formula  space group  system  method  remark  result
Ga₄IrNiSc₂  Amm2, #38  -  r²SCAN  -  unscreened plasma energy of free electrons 4.17 eV; least unscreened plasma energy over polarisations 3.46 eV; lowest plasmon 15.65 eV; plasmonic quality −ε1/ε2 at 633 nm 0.00; sunlight absorbed by an opaque piece 44 %; daylight through a 10 nm film 27 %
CuAgLi₂Br₄  Pmn2₁, #31  -  r2SCAN+rVV10  -  field gradient Vzz (Cu) -0.42 ×10²¹ V/m²; field gradient's asymmetry (Cu) 0.38; quadrupole coupling size (Cu) 2.23 MHz; highest NQR line (Cu) 1.14 MHz
WCaBa₂O₆  I4/m, #87  -  PET-OMAD-S (machine-learned potential)  -  shear modulus (Hill average) 50.71 GPa; Young's modulus (Hill average) 133.0 GPa; elastic constant C11 193.6 GPa; elastic constant C12 79.99 GPa; elastic constant C13 71.02 GPa; elastic constant C33 227.2 GPa
ZrCo3As2  C2/m  -  r²SCAN  -  states at the Fermi level 0.38 per eV per atom
Mn₂S₃  C2/m, #12  -  r²SCAN  -  states at the Fermi level 0.26 per eV per atom
Ca3N  P63/mcm  -  r2SCAN+rVV10  -  shear modulus 14 GPa; Young's modulus 36 GPa
In₃P₂N  P3m1, #156  -  B3PW91  doubtful: the run may have ended in a false, metastable or unconverged electronic or spin state  computed band gap 0.32 eV
GaNi₂Li  I4/mmm, #139  -  r²SCAN  -  bulk modulus 136 GPa
rock-salt ScSe  Fm-3m  -  r²SCAN  -  colour CIELAB (L*) 73; colour CIELAB (a*) 6; colour CIELAB (b*) 70; colour CIELAB (C*) 70
Co₂Cr (010)  Cmcm, #63  6.4 Å thick film  AM05  -  net magnetic moment 0.42 μB per atom
La2RhN3  Immm  -  r²SCAN  -  phonon energy below which half of the resistivity at 77 K lies 15 meV
AgK₅O₂S  P4/mmm, #123  -  r2SCAN+rVV10  -  energy above hull 33 meV/atom; cohesive energy 2.99 eV/atom; density 2.51 g/cm³
Al₂Pt₇Sr₃  R-3m, #166  -  r²SCAN  -  field gradient Vzz (Al) -3.02 ×10²¹ V/m²; field gradient's asymmetry (Al) 0.00; quadrupole coupling size (Al) 10.7 MHz; highest NQR line (Al) 3.21 MHz
MgSbAlTe₄  I-4, #82  -  MS2  doubtful: it includes the strain energy of another functional's geometry  formation energy -0.34 eV per atom
Na₃InP₂O₈  C2/m, #12  conduction-band electrons  HSE06 + SOC  -  Seebeck coefficient at 300 K (doping 1e+18 per cm³) -409 μV/K; Seebeck coefficient at 300 K (doping 1e+19 per cm³) -218 μV/K; Seebeck coefficient at 300 K (doping 1e+20 per cm³) -72 μV/K
face-centered cubic Rh(100)/tetragonal InGaAs₂(001) [zincblende (100)] stack  -  -  r2SCAN+rVV10  -  shortest distance across 2.40 Å; interface dipole 0.650 eV